{"compound": "Rb₂AsSiH", "space_group": "P2₁/m", "method": "PBEsol", "unit cell volume [Å³]": 269.3, "number of formula units Z": 2}
{"compound": "InMoF₆", "space_group": "R-3", "method": "r2SCAN+U", "unit cell volume (hexagonal axes, 24 atoms) [Å³]": 345.8}
{"compound": "Th₃O₄S", "space_group": "R-3m", "method": "r2SCAN+rVV10", "unit cell volume (hexagonal axes) [Å³]": 405.4, "number of atoms in the cell": 24}
{"compound": "Rb₈AuMo₈Sb₇O₄₈", "space_group": "C2", "method": "r2SCAN", "unit cell volume [Å³]": 2199, "number of atoms in the cell": 144, "volume per atom [Å³]": 15.27}
{"compound": "Ba2FeMoO6", "space_group": "Cmcm", "method": "r2SCAN", "unit cell volume [Å³]": 526.4, "number of atoms in the cell": 40, "volume per atom [Å³]": 13.16}
{"compound": "EuMg₂H₆", "space_group": "P4/mmm", "method": "r2SCAN", "unit cell volume (9 atoms) [Å³]": 110.5}
{"compound": "Zr₂MoSi₂", "space_group": "P4/mbm", "method": "HISS", "unit cell volume (Z = 2) [Å³]": 168.2}
{"compound": "TlVS₂O₈", "space_group": "C2/m", "method": "r2SCAN", "unit cell volume (24 atoms) [Å³]": 347.0}
{"compound": "V₄WRu", "space_group": "P4/mmm", "method": "MACE-MPA-0 (machine-learned potential)", "unit cell volume (6 atoms) [Å³]": 83.91, "volume per atom [Å³]": 13.98}
{"compound": "NiAl5O6(OH)6", "space_group": "Pmc21", "method": "r2SCAN+U", "unit cell volume (Z = 2) [Å³]": 356.2}
{"compound": "CsKZnSn", "space_group": "Ama2", "method": "PBEsol", "unit cell volume (Z = 4) [Å³]": 614.5}
{"compound": "BiPF10", "space_group": "P-1", "method": "PBE+D3(BJ)", "unit cell volume [Å³]": 181.4, "number of atoms in the cell": 12}
{"compound": "Ba₄Mg₃Zn", "space_group": "P4/mmm", "method": "r2SCAN", "unit cell volume [Å³]": 317.4, "number of formula units Z": 1, "volume per atom [Å³]": 39.67}
{"compound": "GaHfN₂", "space_group": "R-3m", "method": "r2SCAN", "unit cell volume (hexagonal axes) [Å³]": 166.0, "number of formula units Z": 3}
{"compound": "CrIr₂Co", "space_group": "Pmmn", "method": "PBEsol", "unit cell volume [Å³]": 98.48, "number of formula units Z": 2}
{"compound": "RbTlBr₂Cl", "space_group": "I4/mcm", "method": "r2SCAN+rVV10", "unit cell volume (Z = 4) [Å³]": 697.2}
{"compound": "HfRuSi", "space_group": "F-43m", "method": "MACE-MPA-0 (machine-learned potential)", "unit cell volume [Å³]": 219.2, "number of formula units Z": 4}
{"compound": "MgLaNO", "space_group": "Pca21", "method": "SevenNet-l3i5 (machine-learned potential)", "unit cell volume [Å³]": 256.3, "number of atoms in the cell": 16}
{"compound": "K₂TlVTe₄", "space_group": "I-42m", "method": "r2SCAN+rVV10", "unit cell volume [Å³]": 565.1, "number of formula units Z": 2}
{"compound": "Hf₂Ir", "space_group": "I4/mmm", "method": "MACE-MPA-0 (machine-learned potential)", "unit cell volume (Z = 2) [Å³]": 113.2, "volume per atom [Å³]": 18.87}
{"compound": "InAgO", "space_group": "Cmme", "method": "PBEsol", "unit cell volume (Z = 4) [Å³]": 215.6}
{"compound": "Co₂NiCuAl₆", "space_group": "P3m1", "method": "r2SCAN", "unit cell volume [Å³]": 136.5, "number of formula units Z": 1}
{"compound": "WRuNi₂", "space_group": "P4/mmm", "method": "WC", "unit cell volume (Z = 1) [Å³]": 49.80}
{"compound": "Ba₄Pd₄Li₃AgZn₄", "space_group": "R3m", "method": "AM05", "unit cell volume (hexagonal axes, Z = 3) [Å³]": 1141}